Computed values

- Nb2MoPt (space group P4/mmm): MACE-MPA-0 (machine-learned potential) conventional cell volume 67.01 Å³, number of atoms in the cell 4
- M-type LuTaO4 (space group C2/c): SevenNet-0 (machine-learned potential) unit-cell volume 288.2 Å³, number of formula units Z 4, volume per atom 12.01 Å³
- Mo1 Nb1 (space group Cmmm): PET-OMat-S (machine-learned potential) cell volume (Z = 2) 67.70 Å³, volume per atom 16.92 Å³
- F6 Li2 Pd1 (space group P42/mnm): r²SCAN cell volume (18 atoms) 191.9 Å³
- bismuth niobate (BiNbO4) (space group C2/c): r²SCAN unit-cell volume (24 atoms) 316.5 Å³
- Al2 Ga1 P1 Sb2 (space group Imm2): HSE volume of the unit cell (Z = 2) 312.1 Å³, volume per atom 26.01 Å³
- C28H20Fe2N4O20Sr (space group P-1): r2SCAN+rVV10 conventional cell volume 768.0 Å³, number of formula units Z 1, volume per atom 10.24 Å³
- Bi1 Cu3 In2 (space group Amm2): GGA-PBEsol unit-cell volume 227.6 Å³, number of atoms in the cell 12
- LaAgW2O8 (space group C2/m): SevenNet-0 (machine-learned potential) unit cell volume 693.3 Å³, number of atoms in the cell 48
- Cd1 Rh1 Sc4 (space group F-43m): r²SCAN cell volume V 2060 Å³, number of formula units Z 16
- ScPt2 (space group I41/amd): r²SCAN volume of the unit cell 391.0 Å³, number of formula units Z 8
- epsilon-indium monoselenide: r2SCAN+D4 volume of the conventional unit cell (8 atoms) 238.5 Å³
- SnGe4Si (space group P3m1): GGA-PBE unit cell volume 151.3 Å³, number of formula units Z 1
- ReB4 (space group P63/mmc): BLYP cell volume V (10 atoms) 83.20 Å³
- La3 N1 Sb3 (space group C2/m): r2SCAN+rVV10 cell volume 814.5 Å³, number of atoms in the cell 28
- Au2 Br6 Ru1 (space group C2/c): r2SCAN+rVV10 unit cell volume 1009 Å³, number of formula units Z 4, volume per atom 28.04 Å³
- Ba3 Pt3 Sr1 (space group R-3): r²SCAN volume of the unit cell (hexagonal axes, 42 atoms) 1429 Å³, volume per atom 34.03 Å³
- In6NP4As (space group R3): LC-ωPBE unit cell volume (hexagonal axes) 822.6 Å³, number of atoms in the cell 36
- Ge1 Sn1 Te2 Zr2 (space group P4/nmm): r²SCAN unit cell volume 278.9 Å³, number of formula units Z 2
- ordered InP0.5Sb0.5 (space group R-3m): GGA-PBE volume of the unit cell (hexagonal axes) 300.7 Å³, number of atoms in the cell 12
- ordered Ta0.5Nb1.5C (space group Pmc21): PET-OMat-S (machine-learned potential) cell volume 170.2 Å³, number of atoms in the cell 12
- Ge1 Hf2 O8 Sn1 (space group Cmmm): MACE-MPA-0 (machine-learned potential) unit cell volume 286.1 Å³, number of formula units Z 2
- C2 Tb3 Th1 (space group R-3m): r2SCAN+rVV10 cell volume (hexagonal axes, 36 atoms) 846.7 Å³
- copper(I) sulfide (Cu2S) (space group Pn-3m): GGA-PBEsol unit-cell volume (Z = 2) 115.9 Å³